Simulation summary

Formula; Symmetry; Theory; Result
delafossite CuGaO2; R-3m; r2SCAN meta-GGA; "Cu root mean square displacement (1D RMSD) at 298 K 0.098 angstrom; Ga root mean square displacement (1D RMSD) at 298 K 0.063 angstrom; O root mean square displacement (1D RMSD) at 298 K 0.068 angstrom"
strontium iron fluoride SrFeF5; C2/c, no. 15; r²SCAN+U; "Sr root mean square displacement (1D RMSD) at 298 K 0.093 angstrom; Fe root mean square displacement (1D RMSD) at 298 K 0.087 angstrom; F root mean square displacement (1D RMSD) at 298 K 0.161 angstrom"
Cs2Gd6N2Te7; C2/m, no. 12; r²SCAN+rVV10; "Cs root mean square displacement (1D RMSD) at 298 K 0.158 angstrom; Gd root mean square displacement (1D RMSD) at 298 K 0.096 angstrom; N root mean square displacement (1D RMSD) at 298 K 0.095 angstrom; Te root mean square displacement (1D RMSD) at 298 K 0.113 angstrom"
Sr4TeS3; R-3m, no. 166; r²SCAN+rVV10; "Sr root mean square displacement (1D RMSD) at 298 K 0.093 angstrom; Te root mean square displacement (1D RMSD) at 298 K 0.094 angstrom; S root mean square displacement (1D RMSD) at 298 K 0.094 angstrom"
Ba3P4O13; P-1; r2SCAN meta-GGA; "Ba root mean square displacement (1D RMSD) at 298 K 0.106 angstrom; P root mean square displacement (1D RMSD) at 298 K 0.091 angstrom; O root mean square displacement (1D RMSD) at 298 K 0.125 angstrom"
silver chromium fluoride AgCrF4; P21/c, no. 14; r²SCAN+U; "Ag root mean square displacement (1D RMSD) at 298 K 0.270 angstrom; Cr root mean square displacement (1D RMSD) at 298 K 0.084 angstrom; F root mean square displacement (1D RMSD) at 298 K 0.125 angstrom"
vanadium iron silicide V4Fe2Si5; Ibam, no. 72; r2SCAN meta-GGA; "V root mean square displacement (1D RMSD) at 298 K 0.062 angstrom; Fe root mean square displacement (1D RMSD) at 298 K 0.065 angstrom; Si root mean square displacement (1D RMSD) at 298 K 0.064 angstrom"
beta-copper mercury iodide; -; r²SCAN+rVV10; "Cu root mean square displacement (1D RMSD) at 298 K 0.172 angstrom; Hg root mean square displacement (1D RMSD) at 298 K 0.177 angstrom; I root mean square displacement (1D RMSD) at 298 K 0.145 angstrom"
La3Si2O8F; C2/c, no. 15; r2SCAN meta-GGA; "La root mean square displacement (1D RMSD) at 298 K 0.076 angstrom; Si root mean square displacement (1D RMSD) at 298 K 0.070 angstrom; O root mean square displacement (1D RMSD) at 298 K 0.091 angstrom; F root mean square displacement (1D RMSD) at 298 K 0.124 angstrom"
BeGeN2; I-42d, no. 122; r2SCAN meta-GGA; "Be root mean square displacement (1D RMSD) at 298 K 0.067 angstrom; Ge root mean square displacement (1D RMSD) at 298 K 0.050 angstrom; N root mean square displacement (1D RMSD) at 298 K 0.057 angstrom"
barium calcium manganese telluride BaCaMnTe3; Pnma, no. 62; r²SCAN+rVV10; "Ba root mean square displacement (1D RMSD) at 298 K 0.120 angstrom; Ca root mean square displacement (1D RMSD) at 298 K 0.139 angstrom; Mn root mean square displacement (1D RMSD) at 298 K 0.120 angstrom; Te root mean square displacement (1D RMSD) at 298 K 0.121 angstrom"
cesium neodymium oxide CsNdO2; P63/mmc, no. 194; r2SCAN meta-GGA; "Cs root mean square displacement (1D RMSD) at 298 K 0.109 angstrom; Nd root mean square displacement (1D RMSD) at 298 K 0.076 angstrom; O root mean square displacement (1D RMSD) at 298 K 0.092 angstrom"